Simulation summary

Q: What does r2SCAN+rVV10 give for Bi2SnS4 (C2/m) (remark: elastically unstable)?
A: The elastic constant C11 is 61.2 GPa, the elastic constant C12 is 27.3 GPa, the elastic constant C13 is 23.3 GPa, the elastic constant C22 is 93.5 GPa, the elastic constant C23 is 20.3 GPa and the elastic constant C33 is 69.1 GPa.

Q: What does r²SCAN give for orthorhombic HgCu2SiSe4 (Pmn2_1, No. 31)?
A: The elastic constant C11 is 99.7 GPa, the elastic constant C12 is 52.2 GPa, the elastic constant C13 is 42.6 GPa, the elastic constant C22 is 97.1 GPa, the elastic constant C23 is 39.4 GPa and the elastic constant C33 is 126 GPa.

Q: What does r²SCAN give for hexagonal Hf4C2AsSe (P-6m2, No. 187)?
A: The elastic constant C11 is 307 GPa, the elastic constant C12 is 90.1 GPa, the elastic constant C13 is 113 GPa, the elastic constant C33 is 334 GPa and the elastic constant C44 is 145 GPa.

Q: What does r²SCAN give for Y3Si4 (Cmcm)?
A: The elastic constant C11 is 140 GPa, the elastic constant C12 is 50.5 GPa, the elastic constant C13 is 46.7 GPa, the elastic constant C22 is 178 GPa, the elastic constant C23 is 33.1 GPa and the elastic constant C33 is 140 GPa.

Q: What does r²SCAN give for VPtSi (Pnma)?
A: The elastic constant C44 is 105 GPa, the elastic constant C55 is 108 GPa and the elastic constant C66 is 115 GPa.

Q: What does r2SCAN+rVV10 give for Ti2TeS3 (Pm)?
A: The elastic constant C46 is -2.5 GPa.

Task: estimate the r²SCAN result for orthorhombic Al5Ag3Ba (Cmcm, No. 63).
Answer: elastic constant C44 24.0 GPa, elastic constant C55 40.7 GPa and elastic constant C66 40.7 GPa

Task: estimate the r²SCAN result for cubic Ir3Cr (Pm-3m, No. 221).
Answer: elastic constant C11 531 GPa, elastic constant C12 208 GPa and elastic constant C44 268 GPa